When hexagonal CeCuCd (space group P-62m, hexagonal) is calculated with DFT (PBEsol) (remark: doubtful), the magnetic moment is 0.08 μB per formula unit.
When monoclinic CsNp2O7 (space group Pm, monoclinic) is calculated with r2SCAN+U, the magnetic moment is 0.00 μB per formula unit.
When paraelectric LiNbO3 (space group R-3c) is calculated with hybrid DFT (HSE06), the magnetic moment is 0.00 μB per formula unit.
We ran DFT (r2SCAN) on monoclinic KAmMo2O8 (space group C2/c, monoclinic) and found that its magnetic moment is 0.00 μB per formula unit.
We ran hybrid DFT (HSE06) on orthorhombic SrNb2O4 (space group Pbcm, orthorhombic) and found that its magnetic moment is 0.00 μB per formula unit.
When monoclinic Tl3BiI6 (space group C2/m, monoclinic) is calculated with r2SCAN+rVV10, the magnetic moment is 0.00 μB per formula unit.
We ran DFT (PBEsol) on Ni3Co4Ag (space group Cm) (remark: another spin order may be lower) and found that its magnetic moment is 8.44 μB per formula unit.
We ran r2SCAN+rVV10 on Rb4Pu3ZrS8 (space group R-3m) and found that its magnetic moment is 16.0 μB per formula unit.